LaNiGe3 (space group #107); PBEsol; magnetic moment per formula unit: 0.00 μB
Mg3Ga2S6 (space group #166); r2SCAN; magnetic moment per formula unit: 0.00 μB
Hf3CuAu2In3 (space group P-4m2); r2SCAN; magnetic moment per formula unit: 0.00 μB
CuC5 (space group #166); r2SCAN+rVV10; magnetic moment per formula unit: 0.00 μB